{"formula": "NaICl4", "sg": "C2/c", "xc": "r²SCAN+rVV10", "in-plane electron mass [m_0]": 2.1, "DOS effective mass md* of the conduction band [m_0]": 3.8, "effective DOS Nc (T = 300 K) [cm⁻³]": 1.9e+20, "energy difference between the first and second conduction bands [eV]": 0.00, "hole effective mass mh* [m_0]": 11, "in-plane hole effective mass [m_0]": 11}
{"formula": "MnN2O2", "sg": "P21/m", "xc": "r²SCAN+rVV10", "in-plane electron mass [m_0]": 7.0, "DOS effective mass md* of the conduction band [m_0]": 12, "effective DOS Nc (T = 300 K) [cm⁻³]": 1.1e+21, "spacing of the two lowest conduction bands in the spin channel of the CBM [eV]": 0.00, "hole effective mass mh* [m_0]": 9.4, "in-plane hole effective mass [m_0]": 6.2}
{"formula": "Eu(NO3)3", "sg": "P21/c", "xc": "r²SCAN+rVV10", "in-plane electron mass [m_0]": 10, "DOS effective mass md* of the conduction band [m_0]": 11, "effective DOS Nc (T = 300 K) [cm⁻³]": 9.2e+20, "spacing of the two lowest conduction bands in the spin channel of the CBM [eV]": 0.00, "opposite-spin CB edge relative to the overall CB minimum [eV]": 3.25, "hole effective mass mh* [m_0]": 6.2}
{"formula": "ZnSeO3", "sg": "C2/m", "xc": "r²SCAN+rVV10", "in-plane electron mass [m_0]": 0.78, "DOS effective mass md* of the conduction band [m_0]": 0.95, "effective DOS Nc (T = 300 K) [cm⁻³]": 2.3e+19, "energy difference between the first and second conduction bands [eV]": 0.80, "hole effective mass mh* [m_0]": 2.1, "in-plane hole effective mass [m_0]": 2.2}
{"formula": "Pb3In2Cl8", "sg": "C2/m", "xc": "r²SCAN+rVV10", "in-plane electron mass [m_0]": 0.57, "DOS effective mass md* of the conduction band [m_0]": 0.54, "effective DOS Nc (T = 300 K) [cm⁻³]": 1e+19, "energy difference between the first and second conduction bands [eV]": 0.34, "hole effective mass mh* [m_0]": 0.81, "in-plane hole effective mass [m_0]": 0.97}
{"formula": "C17H14CuN5S", "sg": "P-1", "xc": "r²SCAN+rVV10", "in-plane electron mass [m_0]": 4.0, "DOS effective mass md* of the conduction band [m_0]": 3.5, "effective DOS Nc (T = 300 K) [cm⁻³]": 1.6e+20, "energy difference between the first and second conduction bands [eV]": 0.12, "hole effective mass mh* [m_0]": 38, "in-plane hole effective mass [m_0]": 32}
{"formula": "C6H6KLiO7", "sg": "P-1", "xc": "r²SCAN+rVV10", "in-plane electron mass [m_0]": 3.1, "DOS effective mass md* of the conduction band [m_0]": 4.9, "effective DOS Nc (T = 300 K) [cm⁻³]": 2.7e+20, "energy difference between the first and second conduction bands [eV]": 0.00, "hole effective mass mh* [m_0]": 15, "in-plane hole effective mass [m_0]": 30}